Computed values

At the MACE-MPA-0 (machine-learned potential) level, Mo₅Cr₂ (space group Fmmm) shows a unit cell volume (28 atoms) of 411.5 Å³.

At the HSE06 hybrid DFT level, CaO₂ (space group Pa-3) shows a unit cell volume of 159.1 Å³, a number of formula units Z of 4 and a volume per atom of 13.26 Å³.

According to r2SCAN meta-GGA, ZnHfN₂ (space group P3m1) has a unit cell volume (Z = 1) of 48.19 Å³.

According to r2SCAN meta-GGA, CrSi2P4 (space group R3m) has a unit cell volume (hexagonal axes) of 395.2 Å³, a number of formula units Z of 3 and a volume per atom of 18.82 Å³.

According to r2SCAN+U, AcBi₂NiReO₉ (space group P2₁) has a unit cell volume (28 atoms) of 393.7 Å³.

According to r2SCAN meta-GGA, Ta₄AlC₃ (space group P6₃/mmc) has a unit cell volume (16 atoms) of 204.5 Å³ and a volume per atom of 12.78 Å³.

According to SevenNet-0 (machine-learned potential), LaZn₂In (space group Pmma) has a unit cell volume (8 atoms) of 180.9 Å³.

According to r2SCAN meta-GGA, NaLa₂TlSe₃S (space group Pm) has a unit cell volume (8 atoms) of 240.8 Å³ and a volume per atom of 30.10 Å³.

According to GGA-PBEsol, YAlN₂ (space group P3m1) has a unit cell volume (Z = 1) of 56.38 Å³.

At the r2SCAN+rVV10 level, SnMo₃SiN₅ (space group P-31m) shows a unit cell volume (60 atoms) of 735.0 Å³.

According to r2SCAN meta-GGA, beta-Li3TaO4 (space group C2/c) has a unit cell volume (64 atoms) of 595.2 Å³.

At the GGA-PBEsol level, AgKH₂ (space group R3m) shows a unit cell volume (hexagonal axes, Z = 3) of 164.1 Å³.

At the GGA-PBEsol level, Zr₃GaN (space group Cmcm) shows a unit cell volume of 334.5 Å³ and a number of formula units Z of 4.

At the r2SCAN meta-GGA level, Li₄Ni₃Cu₉ (space group R32) shows a unit cell volume (hexagonal axes, 48 atoms) of 547.2 Å³.

At the r2SCAN meta-GGA level, Ba₄ZnCuO₆ (space group C2/m) shows a unit cell volume (24 atoms) of 416.6 Å³ and a volume per atom of 17.36 Å³.

According to GGA-PBEsol, NbW2Si6 (space group C222) has a unit cell volume of 245.3 Å³ and a number of formula units Z of 2.